{"formula": "SrYSnSb3", "sg": "P3m1", "xc": "r2SCAN", "cell volume V [Å³]": 585.0, "number of formula units Z": 3}
{"formula": "AsGeNi₆P", "sg": "P6̄2c", "xc": "r2SCAN", "unit cell volume [Å³]": 209.0, "number of formula units Z": 2, "volume per atom [Å³]": 11.61}
{"formula": "AuGaInTi", "sg": "Pmmm", "xc": "PBEsol", "cell volume V [Å³]": 68.94, "number of formula units Z": 1}
{"formula": "CuGa₅Pd₆", "sg": "P2/m", "xc": "PBEsol", "cell volume [Å³]": 169.1, "number of atoms in the cell": 12}
{"formula": "Li2HoYTe4", "sg": "P3m1", "xc": "r2SCAN+rVV10", "cell volume V [Å³]": 245.9, "number of formula units Z": 1}
{"formula": "Hf₂Si₄TaTi", "sg": "Pmmm", "xc": "PBEsol", "unit cell volume [Å³]": 127.0, "number of formula units Z": 1}
{"formula": "FrK₂NbO₄", "sg": "I4̄2m", "xc": "HSE06", "unit-cell volume [Å³]": 358.0, "number of atoms in the cell": 16}
{"formula": "AlCoCuTi", "sg": "P4mm", "xc": "PBE", "unit cell volume (Z = 1) [Å³]": 52.54}
{"formula": "GaInNa₂O₄", "sg": "P2/m", "xc": "r2SCAN", "unit cell volume [Å³]": 90.48, "number of formula units Z": 1}
{"formula": "Cu4SiAs2P6", "sg": "C2/c", "xc": "HSE06", "unit cell volume [Å³]": 901.7, "number of formula units Z": 4, "volume per atom [Å³]": 17.34}
{"formula": "Ru2GeSi", "sg": "P21", "xc": "PET-OMAD-S+D3(BJ) (machine-learned potential)", "volume of the conventional unit cell [Å³]": 104.2, "number of formula units Z": 2}
{"formula": "CsCu₃Se₅Tm₂", "sg": "Cmcm", "xc": "r2SCAN+rVV10", "conventional cell volume (Z = 4) [Å³]": 1005}
{"formula": "Y6O8(O2)", "sg": "P-3m1", "xc": "r2SCAN", "unit cell volume [Å³]": 216.8, "number of atoms in the cell": 16}
{"formula": "Sn5Te6", "sg": "C2/m", "xc": "r2SCAN", "unit-cell volume [Å³]": 725.4, "number of formula units Z": 2}
{"formula": "B₂Cr₄GeV", "sg": "I4/mcm", "xc": "r2SCAN", "volume of the unit cell [Å³]": 341.8, "number of atoms in the cell": 32}
{"formula": "Cu₄STe₃Ti", "sg": "Cm", "xc": "PET-OMAD-S (machine-learned potential)", "volume of the unit cell [Å³]": 383.5, "number of atoms in the cell": 18, "volume per atom [Å³]": 21.31}